First-principles data

* monoclinic MnMg5Se6 (C2/m): r2SCAN magnetic moment per atom 0.00 μB/atom
* tetragonal Sn2Zn (I4/mcm): r2SCAN+rVV10 magnetic moment per atom 0.00 μB/atom
* cubic FeBe5 (F-43m), spins ferromagnetic: PBEsol magnetic moment per atom 0.23 μB/atom
* CmCl3 (P63/m), (0001) surface, 4.1 Å film: HSE06 magnetic moment per atom 1.75 μB/atom
* K2NiF4-type CrSr2O4: r2SCAN magnetic moment per atom 0.29 μB/atom
* cubic ScF3: r2SCAN magnetic moment per atom 0.00 μB/atom
* monoclinic C12H8CoN2O6 (C2/c): r2SCAN+rVV10 magnetic moment per atom 0.00 μB/atom
* tetragonal PtAc2CsO5 (P4/mbm): r2SCAN magnetic moment per atom 0.00 μB/atom
* orthorhombic Sn (Cmmm): r2SCAN+rVV10 magnetic moment per atom 0.00 μB/atom
* orthorhombic CuAsTeSe (Pnma): HSEsol magnetic moment per atom 0.00 μB/atom
* cubic Mo4SrO12 (Im-3m): r2SCAN+U magnetic moment per atom 0.03 μB/atom
* LuTc2GeC (Cmcm): r2SCAN magnetic moment per atom 0.00 μB/atom